First-principles data

Within Boltzmann transport with scattering in proportion to the density of states (r2SCAN's bands fitted to HSE06's, with spin-orbit coupling), KSbTe2 (R-3m, No. 166) (temperature: 600, bands: hse06, doping: 21) is found to have a Seebeck coefficient α with DOS-proportional scattering at a p-type doping level of 10²¹ cm⁻³ and 600 K of 167 μV/K.